Calculated properties

At the r²SCAN level, an Al₃Fe₄(001) slab (I4/mmm) (remark: on (001), next to Al and Fe) shows a N₂ dissociation barrier relative to the adsorbed molecule at the r2SCAN level of 0.66 eV and an adsorption energy ΔE_ads of N₂ dissociated into neighboring fragments, calculated with r2SCAN of -1.64 eV.